DFT results

NiCuS2 (No. 115) | HSE | density of states within about 0.4 eV of the Fermi energy 0.665 states/eV per atom